First-principles data

Crystal & Symmetry & Method & Exfoliation energy (E_exf) [meV Å⁻²] & Exfoliation energy E_exf [meV atom⁻¹] & Exfoliation energy from a more stable stacking [meV Å⁻²] \\
\hline
ordered SnSe0.5S1.5 & R-3m & r2SCAN+rVV10 & 15.4 & 61 & 16.2 \\